DFT results

At the r2SCAN level, NaSr2OsTc2O9 (No. 147) shows a maximum atomic magnetic moment μ_max of 1.47 Bohr magnetons and a μ0M of 0.00 T.

At the r2SCAN level, Si:In (N_In = 10^18 cm⁻³, T_growth = 1050 °C) shows a log10 of the hole concentration in cm⁻³ of 17.69, a log₁₀ solid solubility (cm⁻³) of 17.96 and a supersaturation expressed as a chemical potential difference of 0.0122 eV.